Calculated properties

In₂AlP₂As (P3m1); GFN1-xTB (tight binding); elastic stiffness coefficient c44 18.56 GPa; Poisson's ratio (Hill) 0.348; empirical-model Hv 3.261 GPa; longitudinal sound speed in the polycrystalline material 4.574 km/s; transverse acoustic velocity v_T in polycrystalline form 2.205 km/s; Debye characteristic temperature from elastic data 254.0 K